According to r2SCAN+rVV10, SiO2(001) [I-42d] (distorted by relaxation)/bcc W(100) (remark: carriers leaked into the film; this method missed its lab check) has a static permittivity of the film along the normal of 4.12.
According to r2SCAN+rVV10, trigonal Mg(OH)2(0001)/fcc Pd(111) (remark: this method missed its lab check) has a static permittivity of the film along the normal of 4.20.